orthorhombic Cu2SiSeS2 in Imm2, no. 44, at 300 K / r²SCAN / phononic part of the thermal conductivity 4.9 W/mK / kL (no isotope scattering) 5.0 W/mK / κ_lat (grain size 100 nm) 2.3 W/mK / phonon thermal diffusivity 2.5 mm²/s / volumetric specific heat at constant volume 1.99 MJ/(m³ K) / Cv-weighted anharmonic phonon linewidth as % of frequency 3.2
trigonal FeCl3 in P312, no. 149, at 300 K / r2SCAN+U+rVV10 / phononic part of the thermal conductivity 3.4 W/mK / kL (no isotope scattering) 3.4 W/mK / κ_lat (grain size 100 nm) 2.6 W/mK / phonon thermal diffusivity 2.1 mm²/s / volumetric specific heat at constant volume 1.66 MJ/(m³ K) / Cv-weighted anharmonic phonon linewidth as % of frequency 2.9
IrF3 in Fd-3m, at 300 K / r²SCAN / phononic part of the thermal conductivity 3.3 W/mK / kL (no isotope scattering) 3.3 W/mK / κ_lat (grain size 100 nm) 2.6 W/mK / phonon thermal diffusivity 1.7 mm²/s / volumetric specific heat at constant volume 1.93 MJ/(m³ K) / Cv-weighted anharmonic phonon linewidth as % of frequency 3.1
BiScS3 in P21/m, at 300 K / r2SCAN+rVV10 / phonon thermal conductivity along the a axis 2.2 W/mK / phonon thermal conductivity along b 4.7 W/mK / lattice thermal conductivity κl in the c direction 1.8 W/mK
tetragonal Al2GeS in I-42d, no. 122, at 300 K / r²SCAN / phonon thermal conductivity along the a axis 16 W/mK / phonon thermal conductivity along b 16 W/mK / lattice thermal conductivity κl in the c direction 17 W/mK
BaTiSi3O9 in P-6c2, at 300 K / r²SCAN / phononic part of the thermal conductivity 3.1 W/mK / kL (no isotope scattering) 3.1 W/mK / κ_lat (grain size 100 nm) 2.6 W/mK / phonon thermal diffusivity 1.5 mm²/s / volumetric specific heat at constant volume 2.03 MJ/(m³ K) / Cv-weighted anharmonic phonon linewidth as % of frequency 2.0
rhombohedral Ba4PtO6 in R-3c, no. 167, at 300 K / r²SCAN / phonon thermal conductivity along the a axis 2.6 W/mK / phonon thermal conductivity along b 2.6 W/mK / lattice thermal conductivity κl in the c direction 3.1 W/mK
rhombohedral Bi6WO12 in R-3, no. 148, at 300 K / r2SCAN+rVV10 / phonon thermal conductivity along the a axis 1.8 W/mK / phonon thermal conductivity along b 1.8 W/mK / lattice thermal conductivity κl in the c direction 2.6 W/mK
rhombohedral CaHf(BO3)2 in R-3, no. 148, at 300 K / r²SCAN / phononic part of the thermal conductivity 6.7 W/mK / kL (no isotope scattering) 6.9 W/mK / κ_lat (grain size 100 nm) 4.4 W/mK / phonon thermal diffusivity 2.8 mm²/s / volumetric specific heat at constant volume 2.37 MJ/(m³ K) / Cv-weighted anharmonic phonon linewidth as % of frequency 1.6
monoclinic NaAl(PO4)F in C2/c, no. 15, at 300 K / r²SCAN / phononic part of the thermal conductivity 5.8 W/mK / kL (no isotope scattering) 5.8 W/mK / κ_lat (grain size 100 nm) 4.6 W/mK / phonon thermal diffusivity 2.2 mm²/s / volumetric specific heat at constant volume 2.68 MJ/(m³ K) / Cv-weighted anharmonic phonon linewidth as % of frequency 2.7
monoclinic LiCa2SiN3 in P21/c, no. 14, at 600 K / r²SCAN / phonon thermal conductivity along the a axis 1.8 W/mK / phonon thermal conductivity along b 2.0 W/mK / lattice thermal conductivity κl in the c direction 2.6 W/mK
LaBiO3 in R-3, at 300 K / r²SCAN / phonon thermal conductivity along the a axis 2.2 W/mK / phonon thermal conductivity along b 2.2 W/mK / lattice thermal conductivity κl in the c direction 2.0 W/mK
orthorhombic CaMg2VF8 in Cmmm, no. 65, at 300 K / r2SCAN+U / phononic part of the thermal conductivity 9.4 W/mK / kL (no isotope scattering) 9.4 W/mK / κ_lat (grain size 100 nm) 7.6 W/mK / phonon thermal diffusivity 3.4 mm²/s / volumetric specific heat at constant volume 2.78 MJ/(m³ K) / Cv-weighted anharmonic phonon linewidth as % of frequency 2.1
trigonal La2O2(CN2) in P-3m1, no. 164, at 300 K / r²SCAN / phonon thermal conductivity along the a axis 8.9 W/mK / phonon thermal conductivity along b 8.9 W/mK / lattice thermal conductivity κl in the c direction 3.8 W/mK
bradleyite (Na3Mg(CO3)(PO4)), at 300 K / r²SCAN / phononic part of the thermal conductivity 1.8 W/mK / kL (no isotope scattering) 1.8 W/mK / κ_lat (grain size 100 nm) 1.7 W/mK / phonon thermal diffusivity 0.74 mm²/s / volumetric specific heat at constant volume 2.49 MJ/(m³ K)
hexagonal La3NiInS7 in P63, no. 173, at 300 K / r²SCAN / phonon thermal conductivity along the a axis 0.99 W/mK / phonon thermal conductivity along b 0.99 W/mK / lattice thermal conductivity κl in the c direction 1.7 W/mK
hexagonal VW3Se8 in P-6m2, no. 187, at 300 K / r2SCAN+rVV10 / phonon thermal conductivity along the a axis 49 W/mK / phonon thermal conductivity along b 49 W/mK / lattice thermal conductivity κl in the c direction 0.89 W/mK
Hg2GeSe4 in I-4, at 300 K / r2SCAN+rVV10 / phonon thermal conductivity along the a axis 1.2 W/mK / phonon thermal conductivity along b 1.2 W/mK / lattice thermal conductivity κl in the c direction 0.89 W/mK
MgMn2WO6 in P21/c, at 300 K / r2SCAN+U / phonon thermal conductivity along the a axis 2.2 W/mK / phonon thermal conductivity along b 2.2 W/mK / lattice thermal conductivity κl in the c direction 2.7 W/mK
monoclinic CuF2, at 300 K / r²SCAN / phononic part of the thermal conductivity 6.4 W/mK / kL (no isotope scattering) 6.4 W/mK / κ_lat (grain size 100 nm) 5.4 W/mK / phonon thermal diffusivity 2.1 mm²/s / volumetric specific heat at constant volume 3.07 MJ/(m³ K) / Cv-weighted anharmonic phonon linewidth as % of frequency 3.0
Mn2SnS6 in C2/m, at 600 K / r2SCAN+rVV10 / phonon thermal conductivity along the a axis 2.5 W/mK / phonon thermal conductivity along b 11 W/mK / lattice thermal conductivity κl in the c direction 4.5 W/mK
trigonal BiInTeO6 in P-31c, no. 163, at 300 K / r²SCAN / phononic part of the thermal conductivity 4.2 W/mK / kL (no isotope scattering) 4.2 W/mK / κ_lat (grain size 100 nm) 3.1 W/mK / phonon thermal diffusivity 1.8 mm²/s / volumetric specific heat at constant volume 2.33 MJ/(m³ K) / Cv-weighted anharmonic phonon linewidth as % of frequency 1.7
Cd4ZnTe5 in R3m, at 300 K / r2SCAN+rVV10 / phononic part of the thermal conductivity 3.7 W/mK / kL (no isotope scattering) 3.7 W/mK / κ_lat (grain size 100 nm) 2.0 W/mK / phonon thermal diffusivity 3.1 mm²/s / volumetric specific heat at constant volume 1.21 MJ/(m³ K) / Cv-weighted anharmonic phonon linewidth as % of frequency 2.4
Sn3O4 in Pbam, at 300 K / r²SCAN / phonon thermal conductivity along the a axis 2.5 W/mK / phonon thermal conductivity along b 4.2 W/mK / lattice thermal conductivity κl in the c direction 12 W/mK